Simulation summary

r2SCAN+rVV10 run on chlorine monofluoride (space group #107) finished: cell volume (4 atoms) = 92.20 Å³, volume per atom = 23.05 Å³
PBEsol+D3(BJ) run on RbHI2 (space group #140) finished: cell volume (16 atoms) = 541.9 Å³
PBE run on sodium niobium oxide (space group #38) finished: cell volume = 127.9 Å³, number of atoms in the cell = 10
rev-vdW-DF2 run on ordered Sr0.5Ca0.5RuSi0.5Ge0.5 (space group #99) finished: cell volume = 129.8 Å³, number of atoms in the cell = 6